DFT results

When the (101) surface of Ni2Cu (space group I41/amd) (10.3 Å film) is calculated with r2SCAN+rVV10, the workfunction is 4.69 eV.